When Ca$_3$OTe$_2$ (space group P$\bar{3}$m1, #164) is calculated with rSCAN (remark: doubtful: it includes the strain energy of another functional's geometry), the E$_{form}$ is -2.01 eV per atom.
When Li$_{13}$In$_3$ (space group Fd$\bar{3}$m, #227) is calculated with r²SCAN, the plasma frequency is 2.35 eV, the root-mean-square Fermi velocity is 5.31 ×10⁵ m/s and the ρ$_{0λ}$ product is 51.3 ×10⁻¹⁶ Ω m².
When BaSrAg$_2$P$_2$ (space group P$\bar{3}$m1, #164) is calculated with HSE06 with spin–orbit coupling, the Seebeck coefficient at zero doping and 600 K with 1/τ(E) ∝ DOS(E) is 608 uV/K and the Seebeck coefficient at zero doping and 900 K with 1/τ(E) ∝ DOS(E) is 412 uV/K.
We ran r2SCAN+rVV10 on Y$_5$SiTe$_4$ (space group I4/m, #87) and found that its reflectivity at 450 nm is 29 %, its reflectivity at 550 nm is 29 %, its reflectivity at 633 nm is 26 % and its reflectivity at 650 nm is 25 %.
When a Se vacancy (VSe) in Mg$_2$OSe (space group Pmmn, #59) is calculated with HSE06 (remark: further charges may be stable), the double donor level (+2/+1) above E$_v$ is 1.72 eV, the double donor level (+2/+1) below E$_c$ is 1.85 eV, the donor level (+1/0) above E$_v$ is 2.24 eV, the donor ionization energy (+1/0) is 1.33 eV, the transition level (0/-2) above E$_v$ is 3.46 eV and the transition level (0/-2) below E$_c$ is 0.11 eV.
When Sr3Bi2 (space group R-3) is calculated with HSE06 with spin–orbit coupling, the intrinsic carrier density at 300 K is 8.6e+16 cm⁻³, the intrinsic carrier density at 600 K is 2.2e+18 cm⁻³ and the intrinsic carrier density at 900 K is 9.6e+18 cm⁻³.
When Ag$_2$GaBS$_4$ (space group I$\bar{4}$, #82) is calculated with GGA-PBEsol, the mean electronic dielectric constant ε$_∞$ is 7.854, the static refractive index n(0) averaged over directions is 2.803 and the signed birefringence (n$_ε$ − n$_ω$) is -0.076.
We ran r2SCAN+rVV10 on MgZn2Br6·6H2O (space group Immm) and found that its electron effective mass along a is 0.38 m_0, its electron m* (∥ b) is 0.40 m_0 and its m$_e$* along c is 0.41 m_0.
We ran r²SCAN on K3CeF7 (space group Cm, no. 8) and found that its V$_{zz}$(Ce) is 2.72 ×10²¹ V/m² and its quadrupole asymmetry parameter for cerium is 0.55.
We ran r²SCAN on Ti4MoPd (space group P4/mmm) and found that its average Bader charge of Ti is 0.75 e, its average Bader charge of Mo is -1.39 e and its average Bader charge of Pd is -1.61 e.
When KBaGdMo$_3$O$_{12}$ (space group C2, #5) is calculated with r²SCAN, the magnitude of the Ba quadrupole coupling constant is 39.7 MHz and the Ba NQR frequency ν$_{NQR}$ (highest line) is 22.4 MHz.
When 1T-tin(IV) selenide (space group P$\bar{3}$m1, #164) (+1.5% [1$\bar{1}$00] uniaxial strain) is calculated with rVV10, the lowest optical phonon frequency at Γ (imaginary shown as negative) is 117.7 cm⁻¹.
When ZrTi$_2$Pt$_4$Sb$_4$ (space group I$\bar{4}$2m, #121) is calculated with GW (G0W0@r2SCAN), the calculated minimum direct band gap is 1.44 eV, the VBM quasiparticle weight Z is 0.73, the Z$_{CBM}$ is 0.68, the calculated SOC-corrected band gap is 1.07 eV and the calculated lowest direct bandgap including spin-orbit interaction is 1.31 eV.
We ran r²SCAN on IrPS (space group P2$_1$3, #198) (remark: signs depend on the cell's orientation) and found that its lattice-mediated part of the Pockels coefficient r$_{41}$ is -0.05 pm/V.
We ran a dielectric-dependent hybrid with spin–orbit coupling on BaHf0.25Ge0.75O3/YGa0.25Lu0.75O3 on BaHf0.25Ge0.75O3(001) (remark: this method failed a lab check: barrier for electrons) and found that its conduction band offset ΔE$_c$ (positive if lower in BaHf$_{0.25}$Ge$_{0.75}$O$_3$) is 2.794 eV.
We ran r²SCAN on HfRhAu$_2$ (space group Pmmn, #59) and found that its number of electrons in occupied 5d states per Hf atom is 3.0, its hafnium 5d band centre (filled states only, Fermi level at zero) is -3.21 eV, its number of electrons in occupied 4d states per Rh atom is 8.5, its rhodium 4d band centre (filled states only, Fermi level at zero) is -2.28 eV, its number of electrons in occupied 5d states per Au atom is 9.6 and its gold 5d band centre (filled states only, Fermi level at zero) is -5.18 eV.